Computed values

[SevenNet-0 (machine-learned potential)] (101) Rh2Co3 surface (I4/mmm), t_film = 5.1 Å: surface energy = 2.1 J/m²
[r²SCAN] Hf5Sb3As (P63/mcm): V/N = 21 Å³/atom
[r²SCAN] U2N3 (P-3m1): calculated full band gap of the gapped spin channel = 1.97 eV
[HSE06] NaLa2TaO6 (R3): calculated largest Eg near the Fermi energy = 5.905 eV, calculated E_LUMO − E_HOMO = 5.905 eV